Simulation summary

Sr3CoO5 (P63)
functional: r2SCAN+U
remark: the magnetic order is undecided
maximum atomic magnetic moment μ_max: 2.97 Bohr magnetons
net magnetization: 0.42 T
magnetic energy difference ΔE = E_other − EFM (lowest-energy other order): 1 meV per magnetic atom